DFT results

Task: estimate the Stillinger-Weber (force field) result for ZnHgSTe (P3m1).
Answer: volume of the unit cell (4 atoms) 106.4 Å³ and volume per atom 26.60 Å³

Q: What does SevenNet-l3i5 (machine-learned potential) give for C15 KBi2?
A: The volume of the conventional unit cell (24 atoms) is 886.4 Å³.

Task: estimate the HSE06 result for Ca2N2F (No. 15).
Answer: unit cell volume (Z = 4) 296.7 Å³ and volume per atom 14.83 Å³

Q: What does LDA give for V3WRe5Al (I4/mmm)?
A: The volume of the conventional unit cell (40 atoms) is 548.4 Å³.

Q: What does HSE06 give for YGaCO (No. 186)?
A: The cell volume (Z = 2) is 108.8 Å³ and the volume per atom is 13.60 Å³.

Task: estimate the LDA result for SiGe3N4O2 (No. 1).
Answer: unit cell volume 128.3 Å³ and number of formula units Z 1

Task: estimate the r2SCAN result for Ba3Pd2Zn4 (No. 12).
Answer: unit cell volume (18 atoms) 489.1 Å³

Task: estimate the rVV10 result for SbBSe (No. 166).
Answer: volume of the conventional unit cell (hexagonal axes, 18 atoms) 356.3 Å³

Task: estimate the optB88-vdW result for BaZn (No. 63).
Answer: cell volume (Z = 4) 274.6 Å³

Q: What does PET-OMat-S (machine-learned potential) give for RbNaZn2Sb2 (No. 164)?
A: The unit cell volume is 184.0 Å³, the number of formula units Z is 1 and the volume per atom is 30.66 Å³.

Q: What does r2SCAN+rVV10 give for vacancy-ordered double perovskite Rb2HfCl6 (Fm-3m)?
A: The unit cell volume (36 atoms) is 1008 Å³.

Task: estimate the PBEsol result for SrLiTeF (No. 129).
Answer: volume of the unit cell 171.3 Å³, number of atoms in the cell 8 and volume per atom 21.42 Å³

Q: What does rev-vdW-DF2 give for Mg4IrPtAl2 (No. 187)?
A: The volume of the unit cell is 141.2 Å³, the number of formula units Z is 1 and the volume per atom is 17.65 Å³.

Task: estimate the vdW-DF-cx result for CdInAsS (No. 160).
Answer: volume of the unit cell (hexagonal axes, Z = 3) 320.8 Å³

Q: What does r2SCAN give for Sr2BeN2 (No. 12)?
A: The cell volume (20 atoms) is 339.8 Å³.

Q: What does PBEsol give for rock-salt PbTe (Fm-3m)?
A: The volume of the unit cell (8 atoms) is 265.8 Å³ and the volume per atom is 33.22 Å³.